Computed values

Calculations on FrHS3 (P21) with r2SCAN+rVV10 yield an electron band mass of 1.20 mₑ. With r2SCAN, we obtain for FePd5 (P-62m) an rms vibrational amplitude of iron along a single axis at T = 0 K of 0.047 Å and an rms vibrational amplitude of palladium along a single axis at T = 0 K of 0.036 Å. With MACE-MPA-0 (machine-learned potential), we obtain for Al2Zr2Se3S3 (Pm) (remark: without LO-TO splitting) a highest Γ-point phonon frequency of 312 cm^-1. Calculations on LaFe12O19 (P63/mmc) with r2SCAN+U yield a 5d orbital population per La atom (occupied states) of 1.1, a DOS-weighted average of E − E_VBM over occupied La 5d states of -4.38 eV, a 4f orbital population per La atom (occupied states) of 0.2, a DOS-weighted average of E − E_VBM over occupied La 4f states of -3.48 eV, a 3d orbital population per Fe atom (occupied states) of 5.7 and a DOS-weighted average of E − E_VBM over occupied Fe 3d states of -6.70 eV. With r2SCAN, we obtain for OsTe2 (Pa-3) an rms vibrational amplitude of osmium along a single axis at T = 0 K of 0.026 Å and an rms vibrational amplitude of tellurium along a single axis at T = 0 K of 0.030 Å. With HSE06, we obtain for K3SeF (Pm-3m) a calculated VBM–CBM gap of 3.39 eV. With r2SCAN, we obtain for Nb6Mo5Zn (Immm) an interband contribution to ε_2 at 0.5 eV of 104, an interband contribution to ε_2 at 0.75 eV of 82, an interband contribution to ε_2 at 1 eV of 61, an interband contribution to ε_2 at 1.25 eV of 49, an interband contribution to ε_2 at 1.5 eV of 40 and an interband contribution to ε_2 at 2 eV of 31. Calculations on CsGeSbTe3 (P21/m) with r2SCAN+rVV10 shifted to the HSE06 gap yield a n (E ∥ b, λ = 589 nm) of 3.87, a n(589 nm) at 36° from the a axis of 3.59 and a refractive index n for 589 nm light polarised at 13° to the c axis of 4.25. Calculations on Dy on Mg's site in MgSeO4 (Pnma) (in equilibrium with the phases into which the crystal would decompose) with r2SCAN with HSE06 band edges yield a formation energy in the +1 charge state with the Fermi level at the valence band maximum of -1.77 eV and a formation energy in the -1 charge state with the Fermi level at the valence band maximum of 6.83 eV. With r2SCAN, we obtain for Cu11V6O26 (P-1) a total magnetic moment per atom of 0.00 μB per atom. Calculations on a film of AlAs(100) on LaYO3(100) with r2SCAN+rVV10 yield an ideal work of separation (W_sep) of 1.49 J/m^2, a minimum interfacial distance of 1.76 Å and an interfacial dipole energy of 2.36 eV. Calculations on the (011) NaMgBO3 surface (C2/c) (sites: 1) with the study of adsorption in the RPA (on RPBE's orbitals and r2SCAN's structures) yield an E_ads^RPA(H2O) of -1.02 eV. Calculations on MnFe4B2P (I4/mcm) with r2SCAN yield a G of 121 GPa, a tensile modulus of 301 GPa, a Poisson's coefficient ν of 0.24, a ρ of 7.05 g/cm3, a hydrostatic bulk modulus of 193 GPa and a universal anisotropy of 0.11. With HSE06, we obtain for the (110) NaCu(SO4)F surface (C2/c) (terminated by O over Na, from the bulk band edges) a surface IP of 8.60 eV. With r2SCAN+U+rVV10, we obtain for Fr2Mn3Cl8 (C2/m) a Néel point of 4.1 K, a magnetic transition temperature (MFA) of 13 K, a Θ_CW of 8.0 K, a magnon band width of 2.5 meV and a highest magnon speed of 0.23 km s⁻¹. With r2SCAN, we obtain for the AlP(001)–V3Si interface an interface energy E_int of 0.61 J/m^2. With PBEsol, we obtain for Y3Rh2NiIn3 (P-62m) (remark: doubtful) a N(E) within ~0.2 eV of E_F of 0.571 states/eV per atom. Calculations on Cu2FeSiS4 (I-42m) with r2SCAN yield an electron effective mass in the ab plane of 5.6 mₑ and an effective electron mass in the c direction of 2.7 mₑ. Calculations on LiInNpBr6 (P-31c) with r2SCAN+U yield an E_hull of 114 meV atom⁻¹ and a ρ of 4.44 g/cm3. Calculations on alpha-nitrogen (Pa-3) (at 4.5 GPa) with SevenNet-0+D3(BJ) (machine-learned potential) (remark: doubtful: the result may have an error that comes from the set-up or the analysis) yield a lowest zone-center optical phonon frequency (negative if imaginary) of 91.97 cm^-1. Calculations on BiZnInS4 (Imma) with HSE06 + spin-orbit coupling yield an undoped a-axis Seebeck coefficient at 900 K of -481 uV/K, a thermoelectric power of the undoped crystal parallel to the b axis at 900 K of -294 uV/K and a c-axis Seebeck coefficient α_c (undoped, T = 900 K) of -408 uV/K. With r2SCAN+rVV10, we obtain for KLaSnSe4 (P21) a DOS-weighted average of E − E_VBM over occupied Sn 5s states of -7.84 eV, a 5p orbital population per Sn atom (occupied states) of 2.1, a 4p orbital population per Se atom (occupied states) of 4.7 and a DOS-weighted average of E − E_VBM over occupied Se 4p states of -1.65 eV. Calculations on Zr12InSn3 (P4/mmm) with r2SCAN yield an interband contribution to ε_2 at 0.5 eV of 83, an interband contribution to ε_2 at 0.75 eV of 60, an interband contribution to ε_2 at 1 eV of 43, an interband contribution to ε_2 at 1.25 eV of 37, an interband contribution to ε_2 at 1.5 eV of 30 and an interband contribution to ε_2 at 2 eV of 16. Calculations on amorphous Ge28Se55Te17 with r2SCAN (remark: a learned potential made the glass) yield a DC dielectric constant of 10.790. Calculations on R-3 MgTiO3(01-12) on R-3c TeO3(01-12), fit 3 with r2SCAN+rVV10 with HSE06 band edges yield a valence band discontinuity ΔE_v (positive if higher in MgTiO3) of 0.865 eV and a conduction band discontinuity ΔE_c (positive if higher in MgTiO3) of 2.98 eV. With r2SCAN, we obtain for YPtAsO (P4/nmm) an average QTAIM atomic volume of Y of 13.8 Å3, an average QTAIM atomic volume of Pt of 20.5 Å3, an average QTAIM atomic volume of As of 19.9 Å3 and an average QTAIM atomic volume of O of 13.3 Å3. With r2SCAN, we obtain for La6O8(O2) (C2/m) a formation energy per atom of -3.45 eV/atom. With r2SCAN+rVV10, we obtain for Na2Pb3NpSe6 (C2/m) a total magnetic moment per atom of 0.00 μB per atom. With r2SCAN+D3(BJ), we obtain for Rb2LuScS4 (P-3m1) an ε(0) of 11.8. Calculations on a carbon-for-phosphorus substitution in CuPt-ordered InGaP2 (site 3a at 0 0 0.62, in the growth that favours it most) with r2SCAN with HSE06 band edges yield a defect formation energy E^f for a mid-gap Fermi level of 1.73 eV. With r2SCAN, we obtain for tetragonal niobyl phosphate an electron effective mass in the ab plane of 2.0 mₑ and an effective electron mass in the c direction of 7.9 mₑ. Calculations on FePd2Ni5 (I4/mmm) with MACE-MPA-0 (machine-learned potential) yield a formation energy per atom of -0.02 eV/atom.